Computed values

r2SCAN+rVV10 run on ordered AgI0.25Br0.75 (space group Pmn21) finished: average QTAIM atomic volume of Ag = 24.8 Å^3, average QTAIM atomic volume of I = 42.7 Å^3, average QTAIM atomic volume of Br = 34.2 Å^3
r2SCAN+rVV10 with HSE06 band edges run on Sr3AlP3 (space group Cmce), Sr vacancy, site 8f at 0 0.17 0.15, in the growth that favours it most finished: E_form at the VBM (q = -1) = 3.37 eV, E_form at the VBM (q = -2) = 4.07 eV